Computed values

K2PbF4 [No. 55]
functional: r2SCAN meta-GGA
E_f: -2.8 eV per atom